Computed values

In2TeSe4 (I4/m), calculated at 300 K
functional: r²SCAN+rVV10
median free path (heat carriers): 51 nm
median speed (heat carriers): 1.6 km/s
median lifetime (heat carriers): 30 ps

MgLaRbSe3 (Cmcm)
functional: r²SCAN+rVV10
field gradient Vzz (Rb): 0.24 ×10²¹ V/m²
field gradient's asymmetry (Rb): 0.00
quadrupole coupling size (Rb): 0.788 MHz
highest NQR line (Rb): 0.394 MHz
field gradient Vzz (La): 8.40 ×10²¹ V/m²
field gradient's asymmetry (La): 0.37